Task: estimate the r2SCAN with HSE06 band edges result for the point defect Ni_Sr in BaSr2O3 in P-3m1, no. 164.
Answer: zero-phonon line for hole capture in charge state -1 3.06 eV, relaxation energy E_rel (hole capture, initial charge -1) 1.70 eV, mean energy of the phonons coupled to hole capture by a centre of charge -1 22 meV, Huang–Rhys factor (lower bound) for hole capture in the -1 charge state 77.0, crossing-point barrier for nonradiative multiphonon hole capture by the center in charge state -1 0.27 eV and luminescence peak if a centre of charge -1 captures a hole radiatively 1.36 eV

Task: estimate the r2SCAN+rVV10 result for ZnGa2TeSe3 in P2/m.
Answer: B0 36 GPa

Task: estimate the r2SCAN+rVV10 result for C2/m TaTe2(20-1) deposited on Im-3m W(110), coincidence cell 2.
Answer: work of interfacial separation 1.71 J/m2, shortest interfacial contact distance 2.76 Å and junction contact potential -0.00667 eV

Task: estimate the HSE result for the point defect I_Br^0 in Rb2TiBrI5 in I4mm, no. 107 (36-atom cell).
Answer: calculated largest spacing between adjacent energy levels near the Fermi level 1.858 eV and calculated highest occupied to lowest unoccupied eigenvalue gap 1.858 eV

Task: estimate the r²SCAN result for WMoO6 in Amm2, no. 38.
Answer: single-crystal elastic constant C44 42.1 GPa, single-crystal elastic constant C55 65.1 GPa and single-crystal elastic constant C66 64.2 GPa

Task: estimate the r2SCAN+U result for Ba6Sr4Mg2Ga2OsTa2W3O30 in Immm, no. 71.
Answer: G 88 GPa and Young's modulus (Y) 223 GPa

Task: estimate the PET-OMat-S (machine-learned potential) result for RhCo2Cu2Al in Imm2, no. 44 (remark: without LO-TO splitting).
Answer: top zone-centre optical mode 340 1/cm

Task: estimate the r2SCAN+U result for BiWO4 in Cmcm, no. 63.
Answer: G 65.4 GPa, Young's modulus (Y) 170 GPa, Poisson ratio (ν) 0.30, ρ 9.20 g/cm³, modulus of hydrostatic compression 127 GPa and universal anisotropy index A^U 1.7

Q: What does rev-vdW-DF2 give for 1T''-VTe2 in C2/m, no. 12 (-1% biaxial strain in the (010) plane)?
A: The volume is 23.8 A^3/atom.

Task: estimate the GGA-PBEsol result for CaTl2Br4 in C2/m.
Answer: calculated band gap 3.06 eV

Task: estimate the r2SCAN+U+rVV10 result for CrPaCl6 in C2/m, no. 12.
Answer: band center ε_3p − E_VBM of occupied Cl states -4.27 eV

Q: What does r2SCAN+rVV10 give for TlSmTe2 in R-3m?
A: The ΔE(VB1–VB2) is 0.91 eV.

Task: estimate the r²SCAN result for Sr3PtZn in P21/m.
Answer: Vzz at the Zn nucleus -4.88 ×10²¹ V/m², asymmetry parameter of the electric field gradient at Zn 0.05, magnitude of e²qQ/h at the Zn site 14.4 MHz and highest NQR transition frequency for Zn 4.31 MHz

Q: What does r2SCAN+rVV10 with HSE06 band edges give for the I4/mmm Sr2TiO4(001)/P-4m2 CdZnTe2(001) [zincblende (100)] interface?
A: The barrier height for holes going from Sr2TiO4 to CdZnTe2 is -2.23 eV and the barrier height for electrons going from CdZnTe2 to Sr2TiO4 is -0.23 eV.

Task: estimate the r²SCAN result for Pd8BiP2 in C2/m, no. 12.
Answer: B0 151 GPa

Task: estimate the r²SCAN result for Ti2Ga2Al in P4/m, no. 83.
Answer: distance between the nearest titanium and aluminum atoms 2.66 Å, nearest-neighbour Ga–Ga distance 2.67 Å and distance between the nearest gallium and aluminum atoms 2.73 Å

Q: What does r²SCAN give for HgNiO3 in R-3, no. 148?
A: The magnetic moment is 0.00 μB/atom.

Q: What does r2SCAN + SOC give for conduction-band electrons in SrLa2Ta2N6 in I4/mmm, no. 139 (remark: The undoped crystal's own electrons and holes change the coefficient by 10 μV/K or more up to 10¹⁹ per cm³ at 600 K and up to 10²⁰ at 900 K, and the second set's often at heavier doping and lower temperature too. Those values hang on the gap, and on giving electrons and holes the same relaxation time. r2SCAN usually makes a gap too narrow. HSE06 gives these bands a gap of 0.84 eV)?
A: The Seebeck coefficient S at T = 900 K and doping concentration 1e+18 cm⁻³ is -126 μV K⁻¹, the Seebeck coefficient S at T = 900 K and doping concentration 1e+19 cm⁻³ is -181 μV K⁻¹, the Seebeck coefficient S at T = 900 K and doping concentration 1e+20 cm⁻³ is -246 μV K⁻¹ and the Seebeck coefficient S at T = 900 K and doping concentration 1e+21 cm⁻³ is -88 μV K⁻¹.

Q: What does r²SCAN give for Ba2AgAu6Ga in R-3m, no. 166?
A: The reflectivity at 450 nm is 52 %, the reflectivity at 550 nm is 59 %, the reflectivity at 633 nm is 53 % and the reflectivity at 650 nm is 53 %.

Task: estimate the r2SCAN with HSE06 band edges result for the point defect v_Be in chalcopyrite BeSnP2 (remark: further charges may be stable).
Answer: zero-phonon line for hole capture in charge state -2 0.87 eV, relaxation energy E_rel (hole capture, initial charge -2) 0.11 eV, luminescence peak if a centre of charge -2 captures a hole radiatively 0.77 eV and full width at half maximum of the emission band at 300 K for hole capture at charge -2 0.17 eV

Task: estimate the GGA-PBEsol result for CaPdO3 in R-3.
Answer: B0 142 GPa

Q: What does rVV10 give for In2S2BrI in Cm, no. 8?
A: The ΔHf is -0.78 eV per atom.

Task: estimate the r²SCAN result for Ca5Cu3 in I4/mcm, no. 140.
Answer: σ_abs/V for a small spherical nanoparticle in water at λ = 400–700 nm 46 μm²/μm³ and σ_abs/V for a small spherical nanoparticle in water at λ = 700–1350 nm 4.7 μm²/μm³

Q: What does r²SCAN give for Ca4SSe3 in Cmmm, no. 65?
A: The volume is 25.4 A^3/atom.

Task: estimate the r²SCAN result for omega-Hf.
Answer: mean onsite force constant of the hafnium atoms 130 N/m

Q: What does r²SCAN give for the point defect v_N^0 (site 2 of 6) in Sc3In2AlN6 in Pm, no. 6 (48-atom cell, from the pure elements)?
A: The formation energy E_f is 3.25 eV.

Q: What does HSE give for CsAgBr2 in R-3m, no. 166 (on the lattice of RbAgBr2)?
A: The calculated smallest valence-to-conduction band gap at the same k-point is 3.833 eV.

Q: What does HSE give for Bi2In4S9 in P-3c1, no. 165?
A: The calculated band gap is 1.96 eV.

Q: What does r²SCAN give for Ba2Zn3In in Fmmm, no. 69?
A: The D(EF) is 0.89 per eV per atom.

Task: estimate the HSE result for Cu2HgSiSe3S in Pmn21.
Answer: calculated minimum vertical gap between the valence and conduction bands 1.28 eV

Task: estimate the B3LYP result for Ba7MnW8O32 in P1, no. 1 (remark: the magnetic order is undecided).
Answer: magnetic moment 0.10 μB/atom

Task: estimate the r2SCAN shifted to the HSE06 gap result for Hf2Ni2GaBi in I-42d, no. 122.
Answer: calculated energy difference ΔE (absorption onset minus band gap) 0.55 eV, lowest photon energy with direct absorption coefficient α_dir ≥ 10 μm⁻¹ 1.42 eV, direct absorption coefficient at 589 nm 49 per μm and photovoltaic efficiency limit of a 0.5 μm film from direct optical transitions 7.9 %